HSE12+SOC predicts that a thin (010)-oriented layer of Mg3Ga2Al (~7 Å slab cut parallel to {001} of the tetragonal parent structure, with In occupying the outermost Mg sites) has an E_vac − EF of 4.2 eV.

PBEsol predicts that a (001) film of Y3AlSe2 (about 13 Å thick (on the ordered crystal's own axes), with La for the outermost Y) (remark: doubtful) has an E_vac − EF of 2.5 eV.

r2SCAN predicts that the (100) TaW2Mo8 surface (C2/m) (11.2 Å thick film) has an E_vac − EF of 3.9 eV.

LDA gives the (110) Ta3V surface (Fm-3m) (6.8 Å thick film) an E_vac − EF of 4.6 eV.